{"compound": "BaSrZr2O6", "space_group": "I-42m, no. 121", "method": "PBEsol", "remark": "doubtful", "harmonic mean of the directional hole effective masses [mₑ]": 2.894}
{"compound": "Ba4Bi2O", "space_group": "I4mm, no. 107", "method": "r²SCAN+rVV10", "root mean square atomic displacement (Ba, ∥ c, 298 K) [Å]": 0.123, "u_rms of Ba perpendicular to c at 298 K [Å]": 0.119, "root mean square atomic displacement (Bi, ∥ c, 298 K) [Å]": 0.105, "u_rms of Bi perpendicular to c at 298 K [Å]": 0.114, "root mean square atomic displacement (O, ∥ c, 298 K) [Å]": 0.150, "u_rms of O perpendicular to c at 298 K [Å]": 0.104}
{"compound": "Sc4GeTeSe2", "space_group": "P2/m, no. 10", "method": "HSE06", "calculated energy gap [eV]": 0.00}
{"compound": "GeSe2", "space_group": "P42/nmc", "system": "no spin", "method": "r²SCAN+rVV10", "calculated min. direct gap [eV]": 0.66, "measured": "GeSe2 (P21/c): band gap = 2.5 eV (crystalline)"}
{"compound": "Tl3BiTe4", "space_group": "I4/mmm, no. 139", "method": "r2SCAN", "ρ [g/cm3]": 8.202, "average nearest-neighbor distance ⟨dNN⟩ [Å]": 3.180, "unit cell dimension a [Å]": 6.376, "unit-cell parameter c [Å]": 13.27, "average of the 6 shortest interatomic distances from the Tl site [Å]": 3.250}
{"compound": "KRaEuWO6", "space_group": "F-43m, no. 216", "method": "HSE06", "calculated min. direct gap [eV]": 3.36}
{"compound": "AgPd2Te3", "space_group": "P-3m1, no. 164", "method": "r2SCAN", "mean atoms-in-molecules (AIM) charge on Ag [e]": 0.25, "mean atoms-in-molecules (AIM) charge on Pd [e]": -0.19, "mean atoms-in-molecules (AIM) charge on Te [e]": 0.04}
{"compound": "SrMg2Bi2", "space_group": "P-3m1", "system": "interstitial Sr, in the growth that favours it most", "method": "r²SCAN+rVV10 with HSE06 band edges", "remark": "further charges may be stable", "ΔEf(q = +2) with the Fermi energy at the VBM [eV]": 0.08, "ΔEf(q = +1) with the Fermi energy at the VBM [eV]": 1.19, "ΔEf(q = 0) with the Fermi energy at the VBM [eV]": 2.31}
{"compound": "amorphous Si0.16C0.58N0.14H0.12 (2.920 g/cm3)", "method": "r²SCAN+rVV10", "remark": "a learned potential made the glass; the glass is under strong stress; the alloy has partly unmixed; this method failed its lab check; its conductivities tend to be low", "600 K thermal conductivity by the Allen-Feldman (AF) method [W m-1 K-1]": 1.98}
{"compound": "Cu (110)/RhF3 (10-14) contact", "method": "r²SCAN+rVV10 with HSE06 band edges", "remark": "this method failed a lab check: a barrier's change between two metals on one substrate", "electron barrier height [eV]": 1.65, "hole barrier height [eV]": 1.56}
{"compound": "CuNbTe2", "space_group": "P21/m, no. 11", "method": "r2SCAN", "calculated energy gap including spin-orbit interaction [eV]": 0.00}
{"compound": "V6O13", "space_group": "C2/m", "method": "MS2", "formation energy from the elements [eV atom⁻¹]": -2.47, "measured": "formation enthalpy = -1062 kcal/mol (298 K)"}
{"compound": "Sc4Ir5Ga", "space_group": "P4/mmm, no. 123", "system": "(110) surface", "method": "r2SCAN", "vacuum work function [eV]": 4.29}
{"compound": "La2YMg5", "space_group": "I4/mmm, no. 139", "method": "r2SCAN", "La magnetic moment [μB]": 0.10}
{"compound": "potassium tetrabromogallate", "space_group": "R3c, no. 161", "system": "(11-20) surface, terminated by 2 Br, with Br beneath, from the bulk band edges", "method": "r²SCAN+rVV10", "VBM depth below vacuum [eV]": 7.51}
{"compound": "Ti4SnSb2", "space_group": "I-42d, no. 122", "method": "r2SCAN", "B0 [GPa]": 74}